O5 Ru1 Y2 (P2_1/c, no. 14) / r²SCAN / total magnetic moment 0.00 μB per formula unit
Al1 O6 Ti1 Y2 (Fm-3m, no. 225) / GGA-PBE (remark: another spin order may be lower) / total magnetic moment 0.67 μB per formula unit